a-(Al2O3)0.667(MgO)0.233(ZrO2)0.1; r2SCAN+rVV10 (remark: a learned potential made the glass); mean Born charge (Al): 2.74 e; mean Born charge (Mg): 2.03 e; mean Born charge (O): -1.87 e; mean Born charge (Zr): 4.47 e
tetragonal ZrRu2N3 (P4/mmm); DFT (LDA) (remark: doubtful: it includes the strain energy of another functional's geometry); energy of formation: -0.39 eV per atom
monoclinic Li5PaS5 (C2/m); DFT (r2SCAN); distance to the next valence band: 0.01 eV
Sr3PtAg (P21/c); DFT (r2SCAN); nearest neighbours (Pt–Pt): 2.88 Å; nearest neighbours (Ag–Ag): 2.91 Å; nearest neighbours (Sr–Pt): 3.04 Å
tetragonal MnGaMoO6 (P4_2nm), at a temperature of 300 K; r2SCAN+U; cubic forces at classical thermal displacements percent of harmonic: 13; four phonon percent of heat carrying phonons scattering: 3; tunnelling percent of conductivity: 3
orthorhombic Sr2MgSnO5 (Cmc2_1); DFT (r2SCAN); strongest Raman line: 586 cm-1; strongest Raman line percent of area: 33; strongest Raman line efficiency: 110 ×10⁻⁹ per cm per sr; total Raman efficiency: 320 ×10⁻⁹ per cm per sr; mean electronic permittivity: 3.62
VMnAs (P4/nmm); DFT (r2SCAN); interband ε2 (3 eV): 11; interband ε2 (5 eV): 10
film of tetragonal TiAlN2(001) [rock salt (100)] on cubic TiC(100); r2SCAN+rVV10; work of separation: 2.07 J/m²; shortest distance across: 2.10 Å; contact potential: -3.01 eV
a-Al0.55Si0.45O1.07N0.437; r2SCAN+rVV10 (remark: a learned potential made the glass; this method failed its lab check; its conductivities tend to be low); Allen-Feldman thermal conductivity (600 K): 1.57 W/(m K)
Pt3Si–AlGaN2(000-1) interface; DFT (r2SCAN); interface energy: 1.24 J/m²
orthorhombic Y3ScSb2 (Immm); r2SCAN+rVV10; net moment: 0.42 μB per atom
tetragonal Hf3Fe2Ni (P4/mmm); DFT (r2SCAN); magnetisation: 0.18 T; spin polarisation at Fermi level: 29 %
rhombohedral NaBa3RuO6 (R-3c); DFT (r2SCAN); shear modulus: 45.5 GPa; Young's modulus: 118 GPa; Poisson ratio: 0.29; density: 5.95 g/cm³; hydrostatic bulk modulus: 93.2 GPa; universal anisotropy index: 0.10
tetragonal HfH2(101) on a rhombohedral YOF(0001) substrate; r2SCAN+rVV10 with HSE06 band edges (remark: this method failed a lab check: a barrier's change between two metals on one substrate); electron barrier: 1.90 eV; hole barrier: 4.76 eV
monoclinic Cu2CdGeTe3Se (Cm); HSE06+SOC; undoped Seebeck coefficient with scattering by density of states (300 K): -579 μV/K; undoped Seebeck coefficient with scattering by density of states (600 K): -369 μV/K; undoped Seebeck coefficient with scattering by density of states (900 K): -268 μV/K
trigonal YInSe3 (P3m1), two-dimensional structure, layer count 1; rSCAN (remark: doubtful: it includes the strain energy of another functional's geometry); energy of formation: -1.39 eV per atom